Calculated properties

Crystal & Symmetry & Case & Method & Remark & Result \\
\hline
monoclinic NiTi₂O₂(PO₄)₂ & P2₁/c & - & r2SCAN+U & - & computed volume deformation potential of the minimum direct band gap 2.67 eV; d ln M/d ln V -0.01; bulk modulus (K) 107 GPa \\
tetragonal Fe₃Co₂Ir₃ & P4/mmm & transition: Curie & r2SCAN linear response & - & mean-field Curie temperature from linear-response theory 2647 K; Weiss temperature from linear-response exchange parameters 1919 K \\
monoclinic Ba₂SrPb₂Sn₄ & C2/m & - & G₀W₀@HSE06 with spin-orbit coupling & - & signed inversion gap at the G0W0 level (negative when bands are inverted) -1.65 eV; G0W0 class margin 0.91 eV; lasting inversion energy E_inv at the G_0W_0 level -0.91 eV \\
tetragonal Y₅Al₂Sn & I4/mcm & - & r2SCAN+rVV10 & - & E_form -0.6 eV per atom \\
CoAl (110)/MgSiN₂ (100) interface & - & - & r2SCAN+rVV10 with HSE06 band edges & - & electron Schottky barrier 3.01 eV \\
orthorhombic MoWGe₄ & Cmmm & - & optB86b-vdW & - & E_form -0.1 eV per atom \\
tetragonal Y₂Ti₂Ge₂C & I4/mmm & - & r2SCAN & - & CIELAB lightness L* 76; CIE a* -1; CIELAB b* 2; chroma C* 2 \\
orthorhombic La₂CuGe₆ & Amm2 & - & r2SCAN & - & N(E_F) 0.27 per eV per atom \\
orthorhombic TlCeFeS₃ & Cmcm & - & HSE06 & - & computed band gap 1.2 eV \\
trigonal KCr(SO₄)₂ & P3̄ & - & r2SCAN+U & - & average atomic basin volume of potassium from Bader analysis 20.3 Å^3; average atomic basin volume of chromium from Bader analysis 7.6 Å^3; average atomic basin volume of sulfur from Bader analysis 3.5 Å^3; average atomic basin volume of oxygen from Bader analysis 15.1 Å^3 \\
cubic CoSbS & P2₁3 & - & r2SCAN & signs depend on the cell's orientation & ionic contribution to the clamped EO tensor element r41 0.05 pm/V \\
orthorhombic CaBiO₂I & Cmcm & - & r2SCAN & - & volume per atom 22 A^3/atom \\
monoclinic Ba₄MgU₃O₁₂ & C2/m & - & r2SCAN+U shifted to the HSE06 gap & - & index of refraction for b-polarized light (589 nm) 2.10; refractive index at 589 nm in a direction 43° from the a axis 2.11; refractive index at 589 nm at 43° to the c axis 2.15 \\
a-HfO₂–BaO (57 mol% HfO₂, 43 mol% BaO) & - & - & r2SCAN+rVV10 & a learned potential made the glass & isochoric specific heat capacity from harmonic phonons at 100 K 0.142 J/g·K; isochoric specific heat capacity from harmonic phonons at 150 K 0.194 J/g·K; isochoric specific heat capacity from harmonic phonons at 200 K 0.232 J/g·K; isochoric specific heat capacity from harmonic phonons at 250 K 0.260 J/g·K; isochoric specific heat capacity from harmonic phonons at 300 K 0.279 J/g·K; isochoric specific heat capacity from harmonic phonons at 400 K 0.303 J/g·K \\
SrCo2GeAs & I4mm & - & r2SCAN & - & electric field gradient (EFG) V_zz at arsenic nuclei 8.52 ×10²¹ V/m²; asymmetry parameter η of the As EFG tensor 0.07; As quadrupolar coupling constant C_Q (absolute value) 64.1 MHz; position of the highest-frequency peak in the arsenic NQR spectrum 32.1 MHz \\
Zn₀.₆₂₅Cd₀.₃₇₅Se/MgS₀.₃₁₂₅Se₀.₆₈₇₅ heterostructure on a (001) InP substrate & - & - & HSE06 + SOC & - & conduction band offset (second layer relative to the first layer) 0.869 eV; valence band offset (first layer relative to the second layer) 0.989 eV; computed bandgap of the first layer 1.795 eV; computed bandgap of the second layer 3.653 eV \\